First-principles data

Q: What does GGA-PBEsol give for Pd1 Pt2 Y1 [P4/mmm, No. 123]?
A: The resistivity times mean free path, ρλ (mean over directions) is 11.44 10⁻¹⁶ Ω m², the resistivity times mean free path, ρλ (in the basal plane) is 10.78 10⁻¹⁶ Ω m², the resistivity times mean free path, ρλ (along c) is 13.05 10⁻¹⁶ Ω m², the Poisson's ratio (Hill average) is 0.311, the longitudinal speed of sound in a polycrystal is 4.412 km/s and the transverse speed of sound in a polycrystal is 2.310 km/s.